compound  space group  system  method  remark  substitution energy [eV]
orthorhombic In2BiSe4  Imma, no. 74  point defect Pb(In) (6-fold site), 1 out of 8  OFR2  doubtful: it includes the strain energy of another functional's geometry  -0.19
Sr2Pd4InAs3  C222  Cd substituting for Pd (site 1 of 3), 1 in 12  PBEsol  -  0.66
Mg5La2Y  C2/m  Zr substituting for Y, 1 in 4  SevenNet-0 (machine-learned potential)  -  0.78
InAl2BP4  R3m  Ga substituting for Al (site 1 of 2), 1 in 8  r2SCAN  -  0.48
VIr3  Pm-3m  Nb substituting for V, 1 in 8  r2SCAN+SOC  -  -0.39
SrMg6Ag2  P4/mmm  K substituting for Sr, 1 in 4  PBEsol  -  1.33
D022 TaAl3  I4/mmm, no. 139  point defect Na(Ta), 1 out of 9  PBEsol  -  2.46
G-phase MnAl12  -  point defect Nb(Mn), 1 out of 4  SevenNet-l3i5 (machine-learned potential)  -  -0.28